DFT results

## MnPd8Ge2 (Cm)
DFT (r2SCAN) results
energy above the convex hull: 58 meV atom⁻¹
atomisation energy per atom: 4.37 eV per atom
Fermi-level density of states: 0.41 per eV per atom
γ_bare: 10.6 mJ/(mol K²)
density ρ: 10.4 g cm⁻³